Simulation summary

Cu8P4H (Pm-3m, cubic) by r2SCAN => ρ 6.42 g cm⁻³, atomization energy per atom 3.55 eV/atom, density of states at the Fermi level 0.406 per eV per atom
L12 ScAl3 (Pm-3m) by PBEsol => ρ 3.099 g cm⁻³, average nearest-neighbor distance 2.879 Å, a-axis lattice constant 4.071 Å, ⟨d⟩ from the Sc site to its 12 NNs 2.879 Å [expt.: density 3.032 g/cm³ (X-ray density), a = 4.1 Å (Cu3Au type)]